DFT results

compound, symmetry, case, method, result, measured
Sr2Pd2Ag, Immm, -, anisotropic Eliashberg theory in PBEsol, superconducting temperature by anisotropic Eliashberg theory 0.0 K, -
CdBr2, I-42d, -, r²SCAN+rVV10, density 4.63 g/cm³; energy above competing phases 90 meV/atom; cohesive energy 2.39 eV/atom, CdBr2 (R-3m): cohesive energy 156.4 kcal/mol (298 K); CdBr2 (hexagonal): density 5.192 g/cm³
wurtzite SiGe, -, -0.8% biaxial strain in the (0001) plane, LDA+SOC, computed band gap 0.3 eV, "Si0.5Ge0.5 (alloy, amorphous): optical gap 1.43 eV (film, hydrogenated a-Si,Ge:H, about 50 at.% Ge, magnetron sputtered, Tauc plot)"
Zn3AsBr3, Pm, -, r²SCAN+rVV10, density 4.54 g/cm³; energy above competing phases 0 meV/atom; cohesive energy 2.52 eV/atom, -